Computed values

TiNi₂In (Fm3̄m) by LDA → cell volume V (Z = 4) 213.6 Å³
MgRhCuSn (F-43m) by BEEF-vdW → unit cell volume 263.4 Å³, number of formula units Z 4, volume per atom 16.46 Å³
SrMgSnSe4 (Fdd2) by rev-vdW-DF2 → cell volume 6451 Å³, number of atoms in the cell 224
Si13As9 (C2/m) by r2SCAN → unit cell volume 2314 Å³, number of atoms in the cell 88, volume per atom 26.29 Å³